Simulation summary

Formula; Symmetry; Case; Method; Result
rock-salt MgSe; Fm-3m; -3% uniaxial strain along [111]; OFR2; volume 19.6 Å³/atom
tetragonal Ti2Au; I4/mmm; -; r2SCAN; formation energy -0.37 eV/atom